Computed values

Ba2NiPd in R3m / r2SCAN+rVV10 / formation enthalpy -0.23 eV/atom
KLuGeS3 in P21/m / r2SCAN+rVV10 / effective mass of holes in the b direction 0.41 mₑ / hole effective mass along [101] 1.6 mₑ / hole effective mass mh* at 14° to the [10−1] axis 22 mₑ